First-principles data

1. hexagonal GaRhZr (P6_3/mmc, no. 194): vdW-DF-cx formation energy -0.80 eV/atom
2. tetragonal SnNbY (P4/nmm, no. 129): OFR2 (remark: doubtful: it includes the strain energy of another functional's geometry) formation energy -0.51 eV/atom
3. tetragonal ZnRu4Sc5 (P4/mmm, no. 123): r²SCAN formation energy -0.57 eV/atom
4. monoclinic C11H9AgCl4N2O2 (P2_1, no. 4): r2SCAN+rVV10 formation energy -0.19 eV/atom
5. monoclinic Ga2InNa3O6 (C2/m, no. 12): r2SCAN+rVV10 formation energy -2.02 eV/atom
6. Sc6SiSe2S3 (C2/m): r²SCAN formation energy -1.82 eV/atom
7. monoclinic ordered Rb1.5Na0.5CuP (Pm, no. 6): r2SCAN+rVV10 formation energy -0.38 eV/atom
8. Zn4As2Se (R3m): r2SCAN+rVV10 formation energy -0.34 eV/atom
9. tetragonal ordered Mg0.5Zn0.5Po (I-42d, no. 122): r2SCAN+rVV10 formation energy -0.49 eV/atom
10. hexagonal Ni8MgLaB2 (P6/mmm, no. 191): r²SCAN formation energy -0.34 eV/atom
11. rhombohedral ordered Mg0.75Cd0.25Te0.25S0.75 (R3m, no. 160): rSCAN formation energy -1.29 eV/atom
12. pyrochlore-type Sc2Si2O7: r2SCAN0 formation energy -3.46 eV/atom
13. hexagonal AlCe5 (P6/mmm, no. 191): r²SCAN formation energy -0.13 eV/atom
14. rhombohedral Ba2AsBr (R-3m, no. 166): r2SCAN+rVV10 formation energy -1.89 eV/atom
15. Li2TiF6 (P-31m): r²SCAN formation energy -3.54 eV/atom
16. NbSi3C4 (P3m1): MS-PBEl (remark: doubtful: it includes the strain energy of another functional's geometry) formation energy -0.04 eV/atom
17. SrGeO3 (P21/c): r²SCAN formation energy -2.44 eV/atom
18. trigonal MnHg5Se2Te4 (P3m1, no. 156): LDA (remark: not the ground state) formation energy -0.11 eV/atom
19. cubic ZnCuMgLa (F-43m, no. 216): r²SCAN formation energy -0.23 eV/atom
20. rhombohedral VNaCl6 (R-3, no. 148): BEEF-vdW formation energy -1.28 eV/atom
21. BaRh2AsP (Cmcm): r²SCAN formation energy -1.03 eV/atom
22. tetragonal Al2Rh2Y (P4/nmm, no. 129): r²SCAN formation energy -0.97 eV/atom
23. monoclinic VP4 (C2/c, no. 15): r²SCAN formation energy -0.45 eV/atom
24. trigonal Ta2CaO6 (P-31m, no. 162): r²SCAN formation energy -3.24 eV/atom
25. triclinic ordered Sr1.5Ca0.5Al2O5 (P1, no. 1): N12 (remark: doubtful: it includes the strain energy of another functional's geometry) formation energy -2.92 eV/atom
26. orthorhombic AlAsO4 (Cmmm, no. 65): SCAN formation energy -2.20 eV/atom [experimental value: AlAsO4 (P3121): formation enthalpy -1431.1 kJ/mol (298.15 K)]
27. hexagonal Sn4Rh6Sc (P-6m2, no. 187): r²SCAN formation energy -0.47 eV/atom
28. CaCoGeO4 (Pnma): r2SCAN+U formation energy -2.24 eV/atom
29. tetragonal RuCrZrTa (P4mm, no. 99): LDA (remark: doubtful: it includes the strain energy of another functional's geometry) formation energy -0.20 eV/atom
30. NF3 (P213): r2SCAN+rVV10 formation energy -0.56 eV/atom
31. monoclinic CdPSe2S (C2/m, no. 12), free-standing 2D crystal, 1L nanosheet: LDA+SOC (remark: doubtful: it includes the strain energy of another functional's geometry) formation energy -0.30 eV/atom
32. orthorhombic PbGeO3 (Pmmn, no. 59): HSE06 (remark: doubtful: it includes the strain energy of another functional's geometry) formation energy -1.22 eV/atom